Simulation summary

honeycomb layered Na3Co2SbO6 by r2SCAN+rVV10 → quadrupole coupling of ¹²¹Sb 1.13 mm/s